Calculated properties

BiAuO2 [C2/c] by r²SCAN → net moment 0.00 μB/formula unit
NaCl-type MnN by r²SCAN → total magnetic moment per formula unit 0.00 μB
BiCu3O8Se2Cl [Pmmn] by BLYP (remark: in its own antiferromagnetic order) → net moment 0.00 μB/formula unit
Pt2NiCo [P4/mmm] by r2SCAN+rVV10 → magnetic moment per formula unit 3.81 μB
SrMnIrSi2 [I-4m2] by r²SCAN → total magnetic moment per formula unit 2.68 μB
Ca3CrN3H [P63/m] by GGA-PBE → net moment 0.00 μB per formula unit
FeV4Ti [C2/m] by r²SCAN → total magnetic moment 0.00 μB per formula unit
Ga2HgSe3 [C2/m] by r²SCAN → magnetic moment 0.00 μB per formula unit
TiNa2N2 [P4/nmm] by HSE → net magnetic moment per formula unit 0.00 μB
AlScSr2O5 [Ima2] by r²SCAN → net moment 0.00 μB per formula unit
Ag4Mn [P-3m1] by r²SCAN → magnetic moment per formula unit 0.00 μB
AgIr [P4/mmm] by GGA-PBE (remark: doubtful) → magnetic moment per formula unit 0.00 μB